Computed values

Q: What does DFT-r2SCAN give for tetragonal CrZr4 [I4/m]?
A: The volume is 21.7 Å³ per atom.

Q: What does DFT-r2SCAN give for monoclinic ordered Sc0.25Ga0.75N [Cm]?
A: The volume is 12.2 Å³ per atom.

Task: estimate the DFT-r2SCAN result for Zr3Ni7P4 [C2/m].
Answer: volume 12.8 Å³ per atom

Task: estimate the OFR2 result for trigonal PtAgKF6 [P312] (under biaxial strain of +1% in the (0001) plane).
Answer: volume 17.1 Å³ per atom